At the PET-MAD, harmonic, on a structure that the potential relaxed and DFT didn't level, ScAlTiO5 (Pnma) shows a first phononic band gap edge ratio from a machine-learned interatomic potential (upper/lower, 1 when there is no gap) of 1.04, a ZPE (MLIP) of 76.8 meV atom⁻¹ and a vibrational contribution to the entropy at T = 298 K (ML potential) of 119.2 J/(mol K).